Calculated properties

| Crystal | Symmetry | Functional | Remark | Result |
|---|---|---|---|---|
| In2TiC | P4/nmm | r²SCAN | - | crystal density 6.50 g/cm^3; decomposition energy ΔE_d (compound minus competing phases) 146 meV atom⁻¹; E_coh 4.62 eV/atom; density of states at the Fermi level 0.26 per eV per atom |
| Bi5Ni4Sc4Y2K3Se2 | R3m | r²SCAN+rVV10 | - | crystal density 5.75 g/cm^3; E_coh 4.23 eV/atom; density of states at the Fermi level 0.18 per eV per atom |
| PdCuAgO2 | C2/m | r²SCAN | - | crystal density 8.04 g/cm^3; decomposition energy ΔE_d (compound minus competing phases) 87 meV atom⁻¹; E_coh 3.79 eV/atom |
| Ta2NiO6 | R3 | r²SCAN+U | - | crystal density 7.94 g/cm^3 |
| LiBiO2(OH)2 | C2/m | r²SCAN+D4 | - | crystal density 5.64 g/cm^3; decomposition energy ΔE_d (compound minus competing phases) 24 meV atom⁻¹ |
| ReV | Pm-3m | r²SCAN | - | crystal density 14.29 g/cm^3; decomposition energy ΔE_d (compound minus competing phases) -61 meV atom⁻¹; E_coh 6.46 eV/atom; density of states at the Fermi level 0.43 per eV per atom |
| BiNi2Mg | Amm2 | r²SCAN+rVV10 | - | crystal density 8.45 g/cm^3; decomposition energy ΔE_d (compound minus competing phases) 115 meV atom⁻¹; E_coh 3.59 eV/atom; density of states at the Fermi level 0.56 per eV per atom |
| Ba7Bi3O2 | I4/mmm | r²SCAN+rVV10 | - | crystal density 6.44 g/cm^3; decomposition energy ΔE_d (compound minus competing phases) 17 meV atom⁻¹; E_coh 4.14 eV/atom; density of states at the Fermi level 0.38 per eV per atom |
| SnSc3O | Pm-3m | r²SCAN | - | crystal density 5.14 g/cm^3; decomposition energy ΔE_d (compound minus competing phases) 79 meV atom⁻¹; E_coh 5.25 eV/atom; density of states at the Fermi level 1.03 per eV per atom |
| Hf4CrCa23O32 | P2/m | r²SCAN0 | - | crystal density 4.29 g/cm^3; decomposition energy ΔE_d (compound minus competing phases) 31 meV atom⁻¹ |
| NiAg2Cu2Al5 | Cm | r²SCAN | - | crystal density 5.970 g/cm^3; average nearest-neighbor distance 2.487 Å; unit cell dimension a 12.40 Å; b 4.123 Å; c-axis length 7.045 Å; ∠(a, c) of the conventional cell 124.0 deg |
| Ag2ZnSiSe2S2 | Pc | r²SCAN | - | crystal density 4.923 g/cm^3; average nearest-neighbor distance 2.296 Å; unit cell dimension a 6.600 Å; b 7.203 Å; c-axis length 10.01 Å; ∠(a, c) of the conventional cell 131.1 deg |
| a-Ge–Te–Se (45 at.% Ge, 16 at.% Te and 39 at.% Se) | - | r²SCAN+rVV10 | a learned potential made the glass | volumetric mass density 4.89 g/cm^3 |
| InBa2SbS5 | Cmc21 | r²SCAN+rVV10 | - | crystal density 4.63 g/cm^3 |
| amorphous Hf92Al8 oxide | - | r²SCAN+rVV10 | a learned potential made the glass | volumetric mass density 9.11 g/cm^3 |
| Zr2HfCu3 | P4/mmm | r²SCAN | - | crystal density 8.949 g/cm^3; average nearest-neighbor distance 2.777 Å |